First-principles data

[DFT-r2SCAN] Nd2O3 (space group P-3m1, no. 164): electron effective mass m* = 0.81 m0
[r²SCAN+rVV10] KSrCdBr5 (space group C2/c, no. 15): electron effective mass m* = 0.45 m0